DFT results

r²SCAN+U gives MnO8P2Zn2 (space group P21/c) (temp. 300 K) a phonon thermal conductivity (κph) of 2.0 W/(m·K), a lattice thermal conductivity without isotope scattering of 2.0 W/(m·K), a κ_lat (grain size 100 nm) of 1.7 W/(m·K), a phonon thermal diffusivity of 0.89 mm²/s, an isochoric volumetric heat capacity of 2.24 MJ/(m³ K) and a heat-capacity-weighted anharmonic linewidth-to-frequency ratio in percent of 3.5.
r2SCAN gives Bi2SiO5 (space group Cmc21) (at 300 K) a phonon thermal conductivity (κph) of 2.0 W/(m·K), a lattice thermal conductivity without isotope scattering of 2.0 W/(m·K), a κ_lat (grain size 100 nm) of 1.8 W/(m·K), a phonon thermal diffusivity of 0.88 mm²/s, an isochoric volumetric heat capacity of 2.24 MJ/(m³ K) and a heat-capacity-weighted anharmonic linewidth-to-frequency ratio in percent of 4.2.
r2SCAN gives elpasolite Cs2F6InNa (temp. 300 K) a phonon thermal conductivity (κph) of 1.4 W/(m·K), a lattice thermal conductivity without isotope scattering of 1.4 W/(m·K), a κ_lat (grain size 100 nm) of 1.1 W/(m·K), a phonon thermal diffusivity of 0.66 mm²/s, an isochoric volumetric heat capacity of 2.15 MJ/(m³ K) and a heat-capacity-weighted anharmonic linewidth-to-frequency ratio in percent of 5.3.
r2SCAN gives BBaF3O (space group P21/c) (temp. 300 K) a κ_lat (a axis) of 1.5 W/(m·K), a phonon thermal conductivity along b of 1.1 W/(m·K) and a κ_lat (c axis) of 3.5 W/(m·K).
r²SCAN+rVV10 gives Ca4MgSe5 (space group R-3m) (temp. 300 K) a phonon thermal conductivity (κph) of 6.6 W/(m·K), a lattice thermal conductivity without isotope scattering of 6.9 W/(m·K), a κ_lat (grain size 100 nm) of 4.9 W/(m·K), a phonon thermal diffusivity of 4.1 mm²/s, an isochoric volumetric heat capacity of 1.60 MJ/(m³ K) and a heat-capacity-weighted anharmonic linewidth-to-frequency ratio in percent of 1.5.
r²SCAN+rVV10 predicts that Cd3MgTe4 (space group Amm2) (temp. 300 K) has a κ_lat (a axis) of 4.2 W/(m·K), a phonon thermal conductivity along b of 3.8 W/(m·K) and a κ_lat (c axis) of 3.9 W/(m·K).
r2SCAN predicts that Sr2ZnReO6 (space group I4/m) (at 300 K) has a κ_lat (a axis) of 1.9 W/(m·K), a phonon thermal conductivity along b of 1.9 W/(m·K) and a κ_lat (c axis) of 2.1 W/(m·K).
r2SCAN predicts that CoMnSnTi (space group F-43m) (temp. 600 K) has a phonon thermal conductivity (κph) of 1.7 W/(m·K), a lattice thermal conductivity without isotope scattering of 1.7 W/(m·K), a κ_lat (grain size 100 nm) of 1.5 W/(m·K), a phonon thermal diffusivity of 0.62 mm²/s, an isochoric volumetric heat capacity of 2.70 MJ/(m³ K) and a heat-capacity-weighted anharmonic linewidth-to-frequency ratio in percent of 6.1.